{"formula": "monoclinic CoCrCl6", "sg": "C2", "xc": "r2SCAN+U+rVV10", "E_hull [meV/atom]": 46, "calculated density [g cm⁻³]": 3.15}
{"formula": "tetragonal CdIn2Te4", "sg": "I-42m", "xc": "r2SCAN+rVV10", "E_hull [meV/atom]": 0.0, "atomisation energy per atom [eV/atom]": 2.85, "calculated density [g cm⁻³]": 5.76, "formation energy with SOC [eV/atom]": -0.466, "measured": "CdIn2Te4 (defect chalcopyrite, I-4): density 5.9 g/cm³"}
{"formula": "orthorhombic Rb3Mg2Br7", "sg": "Cmmm", "xc": "r2SCAN+rVV10", "E_hull [meV/atom]": 28, "atomisation energy per atom [eV/atom]": 3.22, "calculated density [g cm⁻³]": 3.86}
{"formula": "rhombohedral LiNpBr6", "sg": "R-3", "xc": "r2SCAN+rVV10", "E_hull [meV/atom]": 53, "atomisation energy per atom [eV/atom]": 3.33, "calculated density [g cm⁻³]": 5.01, "formation energy with SOC [eV/atom]": -1.410}
{"formula": "monoclinic K2SrUTe4", "sg": "P2/m", "xc": "r2SCAN+rVV10", "E_hull [meV/atom]": 8, "atomisation energy per atom [eV/atom]": 3.90, "calculated density [g cm⁻³]": 5.05}
{"formula": "tetragonal K2FeGeO4", "sg": "I-4", "xc": "r2SCAN+U", "E_hull [meV/atom]": 0.0, "calculated density [g cm⁻³]": 3.70}
{"formula": "rhombohedral K4SrBr6", "sg": "R-3c", "xc": "r2SCAN+rVV10", "E_hull [meV/atom]": 37, "atomisation energy per atom [eV/atom]": 3.39, "calculated density [g cm⁻³]": 3.14}
{"formula": "cubic TiPdPb", "sg": "F-43m", "xc": "r2SCAN meta-GGA", "E_hull [meV/atom]": 0.0, "atomisation energy per atom [eV/atom]": 4.25, "calculated density [g cm⁻³]": 9.75, "formation energy with SOC [eV/atom]": -0.377}
{"formula": "orthorhombic LiBi3O4I2", "sg": "Amm2", "xc": "r2SCAN meta-GGA", "E_hull [meV/atom]": 0.0, "atomisation energy per atom [eV/atom]": 3.55, "calculated density [g cm⁻³]": 7.51, "formation energy with SOC [eV/atom]": -1.179}
{"formula": "orthorhombic MgCdNp2O8", "sg": "Cmmm", "xc": "r2SCAN meta-GGA", "E_hull [meV/atom]": 8, "atomisation energy per atom [eV/atom]": 5.60, "calculated density [g cm⁻³]": 7.76, "formation energy with SOC [eV/atom]": -2.790}
{"formula": "Ca2Mn2Si3O12", "sg": "I41/acd", "xc": "r2SCAN+U", "E_hull [meV/atom]": 73, "calculated density [g cm⁻³]": 3.76}
{"formula": "monoclinic TlAlV2O8", "sg": "C2/m", "xc": "r2SCAN meta-GGA", "E_hull [meV/atom]": 0.0, "atomisation energy per atom [eV/atom]": 5.48, "calculated density [g cm⁻³]": 5.07, "formation energy with SOC [eV/atom]": -2.323}
{"formula": "monoclinic RbNaPuS3", "sg": "P2_1/m", "xc": "r2SCAN+rVV10", "E_hull [meV/atom]": 51, "atomisation energy per atom [eV/atom]": 4.12, "calculated density [g cm⁻³]": 4.59, "formation energy with SOC [eV/atom]": -1.651}
{"formula": "Rb2SeI2Br4", "sg": "I4/m", "xc": "r2SCAN+rVV10", "E_hull [meV/atom]": 21, "atomisation energy per atom [eV/atom]": 2.42, "calculated density [g cm⁻³]": 4.35, "formation energy with SOC [eV/atom]": -0.953}
{"formula": "hexagonal Cs3Mo2O6F3", "sg": "P6_3/mmc", "xc": "r2SCAN meta-GGA", "E_hull [meV/atom]": 0.0, "atomisation energy per atom [eV/atom]": 4.90, "calculated density [g cm⁻³]": 4.54}
{"formula": "rhombohedral Cs2ThW3O12", "sg": "R-3m", "xc": "r2SCAN meta-GGA", "E_hull [meV/atom]": 60, "atomisation energy per atom [eV/atom]": 6.27, "calculated density [g cm⁻³]": 6.79, "formation energy with SOC [eV/atom]": -2.632}
{"formula": "LiTlUSe3", "sg": "Cmcm", "xc": "r2SCAN+rVV10", "E_hull [meV/atom]": 16, "atomisation energy per atom [eV/atom]": 4.26, "calculated density [g cm⁻³]": 7.12, "formation energy with SOC [eV/atom]": -1.223}
{"formula": "monoclinic FrPu2F8", "sg": "C2/m", "xc": "r2SCAN+U", "E_hull [meV/atom]": 0.0, "calculated density [g cm⁻³]": 7.76}
{"formula": "monoclinic Ba2MnCrO6", "sg": "C2/m", "xc": "r2SCAN+U", "E_hull [meV/atom]": 53, "calculated density [g cm⁻³]": 5.78}
{"formula": "monoclinic BaTcBr6", "sg": "C2/m", "xc": "r2SCAN+rVV10", "E_hull [meV/atom]": 37, "atomisation energy per atom [eV/atom]": 3.50, "calculated density [g cm⁻³]": 4.84}
{"formula": "triclinic Cs2Sb2Se5", "sg": "P-1", "xc": "r2SCAN+rVV10", "E_hull [meV/atom]": 74, "atomisation energy per atom [eV/atom]": 2.99, "calculated density [g cm⁻³]": 4.72, "formation energy with SOC [eV/atom]": -0.691}
{"formula": "monoclinic RaSrLuBiO6", "sg": "Pc", "xc": "r2SCAN meta-GGA", "E_hull [meV/atom]": 26, "atomisation energy per atom [eV/atom]": 5.31, "calculated density [g cm⁻³]": 8.60, "formation energy with SOC [eV/atom]": -2.570}
{"formula": "monoclinic Ag6Cl5F", "sg": "C2/m", "xc": "r2SCAN meta-GGA", "E_hull [meV/atom]": 4, "atomisation energy per atom [eV/atom]": 2.77, "calculated density [g cm⁻³]": 5.81}
{"formula": "C18H24MgN2O10", "sg": "P-1", "xc": "r2SCAN+rVV10", "E_hull [meV/atom]": 116, "atomisation energy per atom [eV/atom]": 4.85, "calculated density [g cm⁻³]": 1.49}